Computed values

## low albite (AlNaO8Si3)
r2SCAN results
bandgap pressure coefficient αP: 72.8 meV/GPa
computed dE_g/d ln V: -4.16 eV
computed rate of change of the minimum vertical gap with the natural logarithm of volume: -3.94 eV
B: 57.1 GPa
lab value: bulk modulus 56.9 GPa (albite, 298 K, adiabatic, Voigt-Reuss-Hill average)

## ZnSnF4 [P1]
r2SCAN results
bandgap pressure coefficient αP: -195 meV/GPa
computed dE_g/d ln V: 4.84 eV
computed rate of change of the minimum vertical gap with the natural logarithm of volume: 5.27 eV
B: 24.7 GPa

## Nb2O9Sr3V [P-3m1, no. 164]
r2SCAN+U results
bandgap pressure coefficient αP: -24.9 meV/GPa
computed dE_g/d ln V: 3.96 eV
computed rate of change of the minimum vertical gap with the natural logarithm of volume: 3.44 eV
normalized volume derivative of the magnetic moment, (V/M)(dM/dV): 0.62
B: 159 GPa

## BeLa3S7Ti [P6_3, no. 173]
r2SCAN results
bandgap pressure coefficient αP: -25.1 meV/GPa
computed dE_g/d ln V: 1.54 eV
computed rate of change of the minimum vertical gap with the natural logarithm of volume: 1.32 eV
normalized volume derivative of the magnetic moment, (V/M)(dM/dV): 2.38
B: 61.4 GPa

## CsPaSe3 [Pm-3m, no. 221]
r2SCAN+rVV10 results
bandgap pressure coefficient αP: 34.7 meV/GPa
computed dE_g/d ln V: -2.06 eV
computed rate of change of the minimum vertical gap with the natural logarithm of volume: -2.06 eV
B: 59.2 GPa

## CsNb4Cl11 [Pmma]
r2SCAN results
bandgap pressure coefficient αP: -30.5 meV/GPa
computed dE_g/d ln V: 0.51 eV
computed rate of change of the minimum vertical gap with the natural logarithm of volume: 0.34 eV
B: 16.6 GPa

## BaSrS2 [P63/mmc]
r2SCAN+rVV10 results
bandgap pressure coefficient αP: -23.9 meV/GPa
computed dE_g/d ln V: 1.18 eV
computed rate of change of the minimum vertical gap with the natural logarithm of volume: 1.03 eV
B: 49.2 GPa

## BaH3N3NaO6P3 [C2/m, no. 12]
r2SCAN results
bandgap pressure coefficient αP: 76.5 meV/GPa
computed dE_g/d ln V: -3.81 eV
computed rate of change of the minimum vertical gap with the natural logarithm of volume: -4.99 eV
B: 49.7 GPa

## CaHgO2 [R-3m, no. 166]
r2SCAN results
bandgap pressure coefficient αP: 22.6 meV/GPa
computed dE_g/d ln V: -1.55 eV
computed rate of change of the minimum vertical gap with the natural logarithm of volume: 1.98 eV
B: 68.5 GPa

## O4SiZn2 phase IV
r2SCAN results
bandgap pressure coefficient αP: 36.9 meV/GPa
computed dE_g/d ln V: -4.38 eV
computed rate of change of the minimum vertical gap with the natural logarithm of volume: -3.56 eV
B: 119 GPa

## IPr3S8Si2 [C2/c, no. 15]
r2SCAN results
remark: 4f levels left out
bandgap pressure coefficient αP: -7.5 meV/GPa
computed dE_g/d ln V: 0.38 eV
B: 51.0 GPa

## SrSF [Cmce]
r2SCAN results
bandgap pressure coefficient αP: -3.7 meV/GPa
computed dE_g/d ln V: 0.23 eV
computed rate of change of the minimum vertical gap with the natural logarithm of volume: -0.64 eV
B: 60.7 GPa